Simulation summary

DFT-LDA predicts that rhombohedral Tl2ClI (No. 166) has a cell volume V (hexagonal axes) of 404.5 Å³, a number of atoms in the cell of 12 and a volume per atom of 33.71 Å³.
AM05 gives cubic YF3 (No. 221) a cell volume V of 82.28 Å³ and a number of atoms in the cell of 4.
r2SCAN meta-GGA predicts that cubic GaTaF6 (No. 225) has a unit cell volume (Z = 4) of 742.7 Å³.
r²SCAN+rVV10 gives trigonal Co2GaTaS6 (No. 156) a conventional cell volume of 681.6 Å³ and a number of formula units Z of 4.
r2SCAN meta-GGA gives tetragonal NiCu4Zn4 (No. 139) a cell volume (Z = 2) of 218.7 Å³ and a volume per atom of 12.15 Å³.
r2SCAN meta-GGA gives orthorhombic Ca3Pd2Sn7 (No. 65) a cell volume of 614.9 Å³ and a number of formula units Z of 2.
PET-OMat-S (machine-learned potential) predicts that AlIn2N3 (Cc) has a volume of the unit cell (24 atoms) of 336.3 Å³ and a volume per atom of 14.01 Å³.
r2SCAN meta-GGA gives tetragonal LiAl2 (No. 141) a cell volume of 385.7 Å³ and a number of atoms in the cell of 24.
r2SCAN meta-GGA gives orthorhombic Ba3NiSn4 (No. 59) a unit cell volume of 527.7 Å³ and a number of formula units Z of 2.
r2SCAN meta-GGA gives BaIr2P2 (I4/mmm) a unit cell volume (10 atoms) of 199.6 Å³.
r²SCAN+D3(BJ)-ATM+SOC gives hexagonal InGaAl2N4 (No. 187) a volume of the unit cell of 91.89 Å³ and a number of atoms in the cell of 8.
r²SCAN+SOC predicts that LaZn2Sb (P4/mmm) has a volume of the conventional unit cell (Z = 1) of 95.64 Å³ and a volume per atom of 23.91 Å³.
r²SCAN+D3(BJ) gives monoclinic W3NbSe3Te5 (No. 6) a unit-cell volume of 288.9 Å³ and a number of atoms in the cell of 12.
DFT (PBEsol) predicts that cubic WGaCl6 (No. 216) has a cell volume V of 849.8 Å³ and a number of atoms in the cell of 32.
MACE-MPA-0 (machine-learned potential) gives hexagonal Sr3CrN3 (No. 176) a conventional cell volume of 278.2 Å³ and a number of formula units Z of 2.
DFT-LDA predicts that Pb2GeSi3C3Sn3 (Cm) has a unit cell volume of 495.7 Å³ and a number of formula units Z of 2.